Computed values

Sc2SbTe (R-3m) by r2SCAN+rVV10 → surface energy for the energetically favored orientation and termination 0.65 J/m2, work function of the most stable termination of the lowest-energy surface 3.55 eV